Simulation summary

La9Sn3C2 (P-3m1, No. 164) / GGA-PBEsol / unit cell volume (14 atoms) 388.8 Å³
TiPN3 (P-1, No. 2) / r2SCAN meta-GGA / cell volume V 98.20 Å³ / number of formula units Z 2
In2SiS (R3m) / SevenNet-0 (machine-learned potential) / unit-cell volume (hexagonal axes) 341.8 Å³ / number of atoms in the cell 12 / volume per atom 28.49 Å³
Sb8Te3 (R-3m, No. 166) / vdW-DF3-opt2 / conventional cell volume (hexagonal axes) 1048 Å³ / number of formula units Z 3 / volume per atom 31.76 Å³
Mn3Nb6O11 (P-3m1) / r2SCAN+U / unit cell volume (Z = 1) 245.2 Å³
ordered AlP0.25As0.5Sb0.25 (Pm, No. 6) / GGA-PBE / unit cell volume (8 atoms) 194.7 Å³
ZnV2O6 (C2221, No. 20) / r2SCAN+U / volume of the conventional unit cell (36 atoms) 868.3 Å³ / volume per atom 24.12 Å³
wurtz-stannite Cu2FeSiS4 / r2SCAN meta-GGA / volume of the unit cell 286.1 Å³ / number of atoms in the cell 16
Mg2(PO4)(OH) (P-1) / GGA-PBE / unit cell volume 202.3 Å³ / number of formula units Z 2 / volume per atom 11.24 Å³
Sr2AuZn (R3m, No. 160) / HSE06 hybrid DFT / cell volume V (hexagonal axes, Z = 3) 427.7 Å³ / volume per atom 35.64 Å³
Ba2SrIn3Sn3H3 (R3, No. 146) / HSE06 hybrid DFT / volume of the conventional unit cell (hexagonal axes, 36 atoms) 940.0 Å³
Sc4Sb2PTe (P4/mmm, No. 123) / mBEEF / unit-cell volume (8 atoms) 190.6 Å³ / volume per atom 23.83 Å³
ZrTi5N6 (P-3m1, No. 164) / GGA-PBEsol / unit cell volume (Z = 1) 116.4 Å³
tetragonal La2CoO4 (I4/mmm, No. 139) / MACE-MPA-0 (machine-learned potential) / unit cell volume 192.6 Å³ / number of formula units Z 2 / volume per atom 13.76 Å³
Bi2Hf24Zr11Ge11O96 (C2, No. 5) / r2SCAN meta-GGA / unit cell volume (Z = 2) 3174 Å³ / volume per atom 11.02 Å³
CaRhSi (P4/nmm) / GGA-PBEsol / unit cell volume (6 atoms) 114.8 Å³
schafarzikite (FeSb2O4) / LAK / unit-cell volume 461.7 Å³ / number of atoms in the cell 28
ordered BaSe0.2S0.6Te0.2 (Cm, No. 8) / r2SCAN meta-GGA / cell volume 720.8 Å³ / number of atoms in the cell 20
rutile GeO2 (P42/mnm) / rigid-ion Morse (force field) / unit-cell volume 56.42 Å³ / number of formula units Z 2 / volume per atom 9.403 Å³
Zn3In2S6 (P3m1) / r2SCAN+D3(BJ) / unit cell volume 233.4 Å³ / number of atoms in the cell 11
NbSiCSn (R3m) / rev-vdW-DF2 / cell volume (hexagonal axes) 196.2 Å³ / number of formula units Z 3
B3ON2F (P21, No. 4) / r2SCAN+rVV10 / unit cell volume 285.3 Å³ / number of formula units Z 4
Ba2Pt2InSnGe4 (P4mm, No. 99) / HSE06 hybrid DFT / unit cell volume (Z = 1) 233.5 Å³
Si3As4 (P-43m, No. 215) / r2SCAN meta-GGA / unit cell volume (Z = 1) 151.2 Å³ / volume per atom 21.59 Å³